Calculations on orthorhombic V₅Ge (Cmmm, no. 65) with DFT-r2SCAN yield an elastic constant C11 of 324 GPa, an elastic constant C12 of 135 GPa, an elastic constant C13 of 118 GPa, an elastic constant C22 of 260 GPa, an elastic constant C23 of 141 GPa and an elastic constant C33 of 315 GPa.

Calculations on a sodium chloride (100)/copper indium diselenide (101) stack, coincidence cell 3 with r2SCAN+rVV10 with HSE06 band edges yield a band offset VBM(film) − VBM(substrate) of -2.51 eV and a band offset CBM(film) − CBM(substrate) of 3.44 eV.

With DFT-r2SCAN, we obtain for hexagonal ZrSe (P6₃/mmc, no. 194) an average QTAIM atomic volume of Zr of 15.6 Å3 and an average QTAIM atomic volume of Se of 24.3 Å3.

With DFT-r2SCAN, we obtain for A15 Ta₃Sn ((110) plane strained biaxially by +2%, remaining dimensions unchanged) a density of states within about 0.2 eV of the Fermi energy of 1.032 states/eV per atom, a strain energy of 17.64 meV per atom and a mean in-plane stress σ_∥ (positive = tensile) of 7.322 GPa.